Ga10GeO20Pb3 [C2/m, #12] by DFT-r2SCAN → computed smallest direct gap 3.61 eV, computed band gap in the presence of spin-orbit coupling 3.30 eV
AuBa3Sr [Pm-3m, #221] by DFT-r2SCAN (remark: metallic, and in good metals electrons carry most of the heat) → bulk modulus divided by modulus of rigidity 1.84, speed of longitudinal sound waves 2.55 km s⁻¹, v_t 1.43 km s⁻¹, v_m 1.60 km s⁻¹, θ_Debye 124 K, lower limit of lattice thermal conductivity 0.21 W/mK